{"formula": "Sc-Ru-Rh compound Sc3RuRh2", "sg": "P4/mmm", "xc": "r²SCAN", "D(E_F) [per eV per atom]": 0.38}